Computed values

DFT-HSE06 predicts that a Cl-on-O substitution complexed with a Ga-on-Al substitution (ClO–GaAl) in alpha-alumina has a binding energy E_b for Fermi energy at the valence band edge (positive if bound) of 0.02 eV, a binding energy E_b for Fermi energy at mid-gap (positive if bound) of 0.15 eV and a binding energy E_b for neutral pair from neutral constituents (positive if bound) of 1.45 eV.

DFT-r2SCAN gives Pt on a lattice site complexed with a vacancy (PtSi–VSi) in silicon (Si) a binding energy E_b for (Pt_Si-v_Si)^{-2} formed from Pt_Si^{-1} + v_Si^{-1} (positive if bound) of 3.75 eV.

DFT-HSE06 predicts that Si on Hf's site next to interstitial Li in monoclinic HfO2 (P21/c) (remark: some electrons of Si_Hf(-2) may be the host's own) has a binding energy E_b for (Si_Hf-Li_i)^{-1} formed from Si_Hf^{-2} + Li_i^{+1} (positive if bound) of 1.66 eV.